DFT results

r2SCAN gives the C 1s core level of YRh3C (space group Pm-3m) (reference: graphite, in space group 194) a binding energy relative to the Fermi level of 284.60 eV, a core-level binding energy shift of 0.20 eV, an initial-state component of the XPS chemical shift of 1.61 eV and a relaxation contribution to the binding energy shift of -1.41 eV.
r2SCAN predicts that the Zr 3d core level of ZrFe2Si2 (space group I4/mmm) (reference: zirconium, in space group 194) has a binding energy relative to the Fermi level of 179.35 eV, a core-level binding energy shift of 0.55 eV, an initial-state component of the XPS chemical shift of 0.40 eV and a relaxation contribution to the binding energy shift of 0.15 eV.
r2SCAN predicts that the Sr 3d core level of SrNb4O6 (space group No. 123) (reference: strontium, in space group 225) has a binding energy relative to the Fermi level of 135.09 eV, a core-level binding energy shift of 0.89 eV, an initial-state component of the XPS chemical shift of -0.25 eV and a relaxation contribution to the binding energy shift of 1.14 eV.
HSE06 gives the Al 2p3/2 core level of L12 ScAl3 a binding energy relative to the Fermi level of 72.69 eV.
r2SCAN predicts that the Ga 2p core level of ScMgPdGa (space group No. 216) (reference: gallium, in space group 64) has a binding energy relative to the Fermi level of 1115.93 eV, a core-level binding energy shift of -0.47 eV, an initial-state component of the XPS chemical shift of -0.30 eV and a relaxation contribution to the binding energy shift of -0.17 eV.
r2SCAN predicts that the C 1s core level of Ti4C3N (space group Pm-3m) (reference: graphite, in space group 194) has a binding energy relative to the Fermi level of 281.71 eV, a core-level binding energy shift of -2.69 eV, an initial-state component of the XPS chemical shift of -1.32 eV and a relaxation contribution to the binding energy shift of -1.38 eV.
HSE06 gives the Sr 3d5/2 core level of SrIrIn2 (space group No. 63) a binding energy relative to the Fermi level of 131.87 eV.
r2SCAN gives the N 1s core level of hexagonal WN (space group No. 187) (reference: TiN, in space group 225) a binding energy relative to the Fermi level of 399.07 eV, a core-level binding energy shift of 1.90 eV, an initial-state component of the XPS chemical shift of 2.06 eV and a relaxation contribution to the binding energy shift of -0.17 eV.
HSE06 predicts that the Al 2p3/2 core level of B20 PtAl (remark: The crystal has few states at the Fermi level, so the lifted electron may raise that level in the supercell, and the energy with it. In r2SCAN such crystals' lines lay up to 0.8 eV above those with the electron taken out) has a binding energy relative to the Fermi level of 72.98 eV.
r2SCAN predicts that the Ta 4f core level of TaZn2 (space group No. 194) (reference: tantalum, in space group 229) has a binding energy relative to the Fermi level of 22.19 eV, a core-level binding energy shift of 0.59 eV, an initial-state component of the XPS chemical shift of 0.60 eV and a relaxation contribution to the binding energy shift of -0.01 eV.
r2SCAN gives the Fe 2p core level of D019 Fe3Sn (reference: LaFePO, in space group 129) a binding energy relative to the Fermi level of 707.24 eV, a core-level binding energy shift of 0.44 eV, an initial-state component of the XPS chemical shift of 0.29 eV and a relaxation contribution to the binding energy shift of 0.15 eV.